compound & space group & system & functional & formation energy in BEEF-vdW [eV per atom] & spread of the formation energy over BEEF-vdW's ensemble [eV per atom] & spread of the energy above the mixture of its competing phases [meV per atom] & share of the ensemble in which it lies below the mixture of its competing phases [%] \\
\hline
Ge1 Mo2 Si3 & P4mm & compare: mixture & BEEF-vdW & -0.359 & 0.249 & 34 & 25 \\